TiSeS<sub>2</sub> (P2<sub>1</sub>/m)
functional: DFT-HSE06
E<sub>f</sub>: -1.04 eV/atom

ThBi2 (P4/nmm)
functional: DFT-r2SCAN
E<sub>f</sub>: -0.67 eV/atom

UTiO<sub>5</sub> (Pbcm)
functional: HSE06+D3
E<sub>f</sub>: -3.01 eV/atom

GaAl2AsP2 (P3m1)
functional: WC
E<sub>f</sub>: -0.48 eV/atom

Cu<sub>3</sub>Al (Pm-3n)
functional: PET-OMAD-S (machine-learned potential)
E<sub>f</sub>: -0.15 eV/atom
measured: Cu3Al (phase not stated): formation enthalpy = -16.8 kcal/mol (298 K)

Ta<sub>2</sub>WAu<sub>2</sub> (I4/mmm), non-spin-polarized
functional: DFT-r2SCAN
E<sub>f</sub>: -0.15 eV/atom

Bi3InO5Te (Pc)
functional: r2SCAN+rVV10
E<sub>f</sub>: -1.28 eV/atom

Sc<sub>2</sub>AlB<sub>2</sub> (P6<sub>3</sub>/mmc)
functional: r2SCAN+rVV10
E<sub>f</sub>: -0.64 eV/atom

Cr2AsP3 (Pm)
functional: r2SCAN+rVV10
E<sub>f</sub>: -0.38 eV/atom

Mn<sub>3</sub>Be<sub>2</sub>Al (P-3m1)
functional: DFT-r2SCAN
E<sub>f</sub>: -0.13 eV/atom

Ca<sub>3</sub>Cr<sub>2</sub>O<sub>4</sub>Br<sub>2</sub> (I4/mmm)
functional: r2SCAN+rVV10
E<sub>f</sub>: -2.58 eV/atom

CuPt<sub>3</sub>O<sub>4</sub> (Pmmm)
functional: DFT-r2SCAN
E<sub>f</sub>: -0.50 eV/atom